Computed values

PBE0 predicts that sellaite (MgF2) has a cell volume (6 atoms) of 65.76 Å³ and a volume per atom of 10.96 Å³.
DFT (r2SCAN) gives Sc2InGa2N5 [C2/m, no. 12] a volume of the conventional unit cell of 219.7 Å³ and a number of atoms in the cell of 20.
EAM (force field) gives Ni3Cu2Al [C2/m, no. 12] (remark: doubtful) a unit cell volume of 150.3 Å³ and a number of atoms in the cell of 12.
SevenNet-l3i5 (machine-learned potential) predicts that LaZrNO2 [Pmma, no. 51] has a unit cell volume of 148.1 Å³, a number of formula units Z of 2 and a volume per atom of 14.81 Å³.
DFT (PBEsol) gives SbAlO3 [R3m, no. 160] a unit cell volume (hexagonal axes, Z = 3) of 169.0 Å³ and a volume per atom of 11.26 Å³.
DFT (r2SCAN) predicts that CaLa2ThN4 [I4/mmm, no. 139] has a unit cell volume of 284.5 Å³ and a number of atoms in the cell of 16.
DFT (r2SCAN) gives ordered AlP0.5Sb0.5 [Pmc2_1, no. 26] a unit cell volume of 197.1 Å³ and a number of atoms in the cell of 8.
EAM (force field) predicts that Cu5Co3PtNi [P4mm, no. 99] has a volume of the conventional unit cell (10 atoms) of 116.8 Å³.
PET-OMat-S (machine-learned potential) predicts that Mo3Ir2Ni [P-6m2, no. 187] has a cell volume of 87.07 Å³, a number of atoms in the cell of 6 and a volume per atom of 14.51 Å³.
DFT (r2SCAN) gives AgSn [Cmcm, no. 63] a cell volume (Z = 4) of 177.5 Å³ and a volume per atom of 22.19 Å³.
DFT (PBE) predicts that Co4GeSi [P-6m2] has a volume of the unit cell of 66.72 Å³, a number of atoms in the cell of 6 and a volume per atom of 11.12 Å³.
DFT (r2SCAN) predicts that Hf3MoC3N [Amm2, no. 38] has a cell volume (16 atoms) of 186.7 Å³.
DFT (PBEsol) predicts that SrAuPb2 [Cmcm, no. 63] has a unit cell volume (Z = 4) of 473.0 Å³.
r²SCAN+rVV10 predicts that (H3O)Ge2HBr2 [R3m, no. 160] has a conventional cell volume (hexagonal axes, Z = 3) of 483.3 Å³ and a volume per atom of 17.90 Å³.
r²SCAN+D4 gives InSbSTe2 [C2/m, no. 12] a volume of the unit cell of 595.8 Å³ and a number of atoms in the cell of 20.
rev-vdW-DF2 gives YAuSi [P6_3/mmc, no. 194] a cell volume of 123.0 Å³ and a number of formula units Z of 2.
DFT (r2SCAN) gives WPd2 [I4/mmm] a volume of the conventional unit cell (6 atoms) of 90.18 Å³ and a volume per atom of 15.03 Å³.
r²SCAN+SOC gives In3GaAlSb5 [Cm, no. 8] a unit-cell volume (20 atoms) of 652.6 Å³.
DFT (r2SCAN) predicts that Ag2LaSi2 [P4/mmm, no. 123] has a unit cell volume (5 atoms) of 99.26 Å³ and a volume per atom of 19.85 Å³.
DFT (r2SCAN) predicts that Ba8SbP3 [Amm2, no. 38] has a cell volume V of 909.1 Å³, a number of formula units Z of 2 and a volume per atom of 37.88 Å³.
DFT (r2SCAN) gives Ba4As2S [Fd-3m, no. 227] a volume of the unit cell of 2478 Å³ and a number of formula units Z of 8.
DFT (r2SCAN) predicts that ThCu4Al8 [I4/mmm] has a cell volume (26 atoms) of 400.9 Å³.
r²SCAN+rVV10 predicts that Bi2TeS2 [R-3m, no. 166] has a cell volume (hexagonal axes) of 433.9 Å³ and a number of formula units Z of 3.
r²SCAN+rVV10 predicts that Ni4OsTa3Te4 [P2/m, no. 10] has a unit cell volume (Z = 2) of 458.6 Å³.